With PBEsol, we obtain for Al3RhCo4Ir4 intermetallic [P2/m] a calculated band gap of 0.00 eV. With r2SCAN+rVV10, we obtain for MnGeS3 [C2] a calculated least direct gap of 1.02 eV. With r2SCAN, we obtain for the radium niobium vanadium oxide Ra4Nb3VO12 [Im-3m] a mean spins with what they induce (V) of 2 μB. With r2SCAN, we obtain for Ba2Ir2Ga5 [P4/mmm] a mean Bader charge (Ba) of 1.22 e, a mean Bader charge (Ir) of -1.50 e and a mean Bader charge (Ga) of 0.11 e.